Compound; Space group; Theory; Formation energy [eV/atom]
Sc2FeCu; Fm-3m, No. 225; r2SCAN meta-GGA; -0.05
Ni6AgSb; P-6m2, No. 187; r2SCAN meta-GGA; 0.07
Nd3Te4; I-43d; BEEF-vdW; -1.40
ordered Cd0.25Zn0.75S; P-43m, No. 215; PET-OMat-S (machine-learned potential); -0.76
TlAg2GaS4; I-4, No. 82; r2SCAN meta-GGA; -0.43
Gd2Sc2Ga2O; I4/mmm, No. 139; r2SCAN meta-GGA; -1.43
V3WRu2; Cmmm, No. 65; r2SCAN meta-GGA; -0.28
Ba2LaPt3Sn3; R32; HSE06 hybrid DFT; -0.90
Y2Zn2Ge3; Cmcm, No. 63; r2SCAN meta-GGA; -0.55
Hf2Ir; I4/mcm, No. 140; PET-MAD-S 1.6 (machine-learned potential); -0.76
HfZr2NbS8; C2/m; rev-vdW-DF2; -1.56
TlGdBeF6; P21/m; r2SCAN meta-GGA; -3.59